Within r2SCAN with HSE06 band edges, interstitial H in tetragonal niobium dioxide [I4₁/a] (at the defect's most favorable μ limit) is found to have an E_form (EF at midgap) of 1.23 eV.
Sn at the Sb position in monoclinic SbAs₃Se₆ [P2₁/m] (at the defect's most favorable μ limit) was studied in r2SCAN+rVV10 with HSE06 band edges, where its E_form (EF at midgap) equals 0.20 eV.
Within r2SCAN with HSE06 band edges, antisite Mg on the Si sublattice in orthorhombic magnesium silicon phosphide [Pna2₁] (at the defect's most favorable μ limit) (remark: further charges may be stable) is found to have an E_form (EF at midgap) of 1.73 eV.
A Mg monovacancy in monoclinic C₁₂H₁₀MgO₅S [C2/c] (in equilibrium with the host's decomposition products) was studied in r2SCAN+rVV10 with HSE06 band edges (remark: further charges may be stable), where its E_form (EF at midgap) equals 3.38 eV.
An O monovacancy in monoclinic Zn₂MoO₄(TeO₃) [P2₁] (under growth conditions most conducive to the defect, on the 2a site at (0.25, 0.99, 0.05)) was studied in r2SCAN with HSE06 band edges, where its E_form (EF at midgap) equals 0.95 eV.
In at the Cd position in orthorhombic CdSnAsP [I2₁2₁2₁] (at the defect's most favorable μ limit) was studied in r2SCAN+rVV10 with HSE06 band edges, where its E_form (EF at midgap) equals -0.10 eV.
Interstitial H in InGeTe3 [R-3] (in the growth that favours it most) was studied in r2SCAN+rVV10 with HSE06 band edges, where its E_form (EF at midgap) equals 1.38 eV.
Sm at the Hg position in tetragonal ordered Mg₀.₅Hg₀.₂₅Zn₀.₂₅S [I4̄2m] (at the defect's most favorable μ limit) was studied in r2SCAN with HSE06 band edges, where its E_form (EF at midgap) equals 1.03 eV.